First-principles data

Ho2MgGe2 in P4/mbm / r2SCAN (remark: 4f moments left out) / total spin moment 0.00 μB/formula unit
CrTi3Sb2(PO4)6 in P1 / r2SCAN+U / net magnetic moment 2.00 μB per formula unit
AuFe₄Zr in F-43m / HISS / total spin moment per formula unit 10.59 μB
Y3C2 in C2/m / r2SCAN / total magnetic moment 0.99 μB/formula unit